Task: estimate the r2SCAN result for AlKO₈Pt₃ (space group R3̄m).
Answer: mass density 6.44 g/cm3 and atomisation energy per atom 4.72 eV per atom

Q: What does r2SCAN give for Re4CoOsIr2 (space group Amm2)?
A: The mass density is 20.60 g/cm3, the atomisation energy per atom is 7.33 eV per atom and the density of states at the Fermi level is 0.51 per eV per atom.

Task: estimate the r2SCAN result for CsF₄Mo (space group C2).
Answer: mass density 4.03 g/cm3, energy relative to competing phases 42 meV per atom and atomisation energy per atom 4.40 eV per atom

Task: estimate the r2SCAN+rVV10 result for IrMn₄Rh₄Sb (space group R3m).
Answer: mass density 10.92 g/cm3, energy relative to competing phases 34 meV per atom, atomisation energy per atom 5.24 eV per atom and density of states at the Fermi level 0.37 per eV per atom